Calculated properties

We ran PBEsol on Cr2CN [Pmma] and found that its unit cell volume (8 atoms) is 63.71 Å³.
We ran PBEsol on cubic Ge1 Hf1 Ir1 Mn1 [F-43m] and found that its cell volume is 230.3 Å³, its number of formula units Z is 4 and its volume per atom is 14.40 Å³.